{"compound": "BaCu2FeS4", "space_group": "I-42m", "method": "SevenNet-0 (machine-learned potential)", "unit-cell volume [Å³]": 339.6, "number of formula units Z": 2}
{"compound": "Li2Cu3Si", "space_group": "R-3m", "method": "r²SCAN+rVV10", "volume of the unit cell (hexagonal axes, 18 atoms) [Å³]": 235.3}
{"compound": "LuGa3", "space_group": "Pm-3m", "method": "MACE-MPA-0 (machine-learned potential)", "conventional cell volume (4 atoms) [Å³]": 74.56}
{"compound": "YSc2AlN4", "space_group": "Pmmm", "method": "PBE0", "cell volume (8 atoms) [Å³]": 91.32}
{"compound": "PdTe2", "space_group": "Pnnm", "method": "r²SCAN", "unit-cell volume [Å³]": 155.4, "number of atoms in the cell": 6}
{"compound": "ScAuGe", "space_group": "P63mc", "method": "r²SCAN", "unit cell volume (6 atoms) [Å³]": 111.9}
{"compound": "zincblende SiGe", "method": "GGA-PBE", "conventional cell volume [Å³]": 176.5, "number of formula units Z": 4}
{"compound": "Sc5BeAl4", "space_group": "P4/mmm", "method": "r²SCAN", "volume of the unit cell (10 atoms) [Å³]": 185.5}